Simulation summary

| Formula | Symmetry | Functional | Calculated direct band gap [eV] | Calculated band gap with SOC [eV] |
|---|---|---|---|---|
| ordered FeSe0.5S1.5 | Pm, No. 6 | DFT-HSE06 | 2.39 | 1.90 |